Simulation summary

When CoFe2Mn in I4/mmm, #139 is calculated with r2SCAN meta-GGA (remark: doubtful: it relaxed to a cell whose proportions differ from the given one's by over 8%), the formation energy is 0.06 eV/atom.
When La4Ag3Sb8 in I-42m is calculated with r²SCAN+rVV10, the permittivity at 633 nm (ε1) is 6.3 and the permittivity at 633 nm (ε2) is 10.
When FeTi3As2 in Pmc21, #26 is calculated with r2SCAN meta-GGA, the volume is 15.1 Å³/atom.
When F on O's site in Ti(SeO3)2 in P21/c (site 4e at 0.1 0.05 0.75) is calculated with r²SCAN with HSE06 band edges, the zero phonon line (hole capture at charge 0) is 2.83 eV, the relaxation energy (hole capture at charge 0) is 1.49 eV, the mean phonon energy (hole capture at charge 0) is 50 meV, the classical barrier to nonradiative capture (hole capture at charge 0) is 0.30 eV, the emission peak if radiative (hole capture at charge 0) is 1.34 eV and the emission width at 300 K (hole capture at charge 0) is 0.74 eV.
When SnBaO3 in R-3, #148 is calculated with r2SCAN meta-GGA, the hole mass (in the ab plane) is 3.7 m_e and the hole mass (along c) is 2.4 m_e.
When IrV2B2 in Pnnm, #58 is calculated with r2SCAN meta-GGA, the calculated band gap is 0.00 eV.
We ran r2SCAN meta-GGA on SnFe8Hf3 in R3m, #160 and found that its plasma frequency is 2.28 eV, its rms Fermi velocity is 2.90 ×10⁵ m/s, its resistivity times mean free path is 29.8 ×10⁻¹⁶ Ω m², its lowest plasma frequency is 2.27 eV, its highest plasma frequency is 2.30 eV and its resistivity times mean free path along best axis is 28.9 ×10⁻¹⁶ Ω m².
We ran r2SCAN meta-GGA on Mg3ScLa2 in P4/mmm, #123 and found that its mean spins with what they induce (La) is 0.24 μB and its mean spins with what they induce (Sc) is 0.23 μB.
When TlIn3S5 in C2/m is calculated with r2SCAN meta-GGA, the energy above hull is 0.0 meV/atom, the cohesive energy is 3.42 eV/atom, the density is 5.38 g/cm³ and the formation energy with spin-orbit coupling is -0.726 eV/atom.
When BaCsCO3F in P-6m2, #187 is calculated with DFT (PBEsol), the lowest optical phonon at the zone centre (negative if imaginary) is 67.20 cm⁻¹, the mean electronic relative permittivity is 2.597, the long-wavelength refractive index (mean over directions) is 1.611 and the birefringence (extraordinary less ordinary index) is -0.111.
We ran r2SCAN meta-GGA on Sc3Se2S2 in C2/m (-2% uniaxial strain along [010]) and found that its longest distance from Sc to its first shell of neighbours is 2.769 Å and its mean transverse strain is 0.530 %.
We ran r²SCAN+SOC on Bi3PbMg5Li3 in R3m, #160 and found that its valence spin splitting is 0.00 meV and its conduction spin splitting is 0.00 meV.
When the (0001) surface of Bi2Cs3Br9 perovskite (CsBr3 termination above Bi) is calculated with r²SCAN+rVV10, the surface energy is 0.13 J/m2.
When Ag2Mg3As3O12 in C2/c, #15 is calculated with r2SCAN meta-GGA, the mean Bader basin volume (Ag) is 19.7 Å³, the mean Bader basin volume (Mg) is 4.8 Å³, the mean Bader basin volume (As) is 7.3 Å³ and the mean Bader basin volume (O) is 14.4 Å³.
We ran r²SCAN+rVV10 on I41md TaAs(001) deposited on I41md NbP(001), fit 2 and found that its shortest distance across is 2.71 Å.
When C14H19NO4S in P21, #4 is calculated with r2SCAN meta-GGA, the r2SCAN gap without the coupling is 3.89 eV.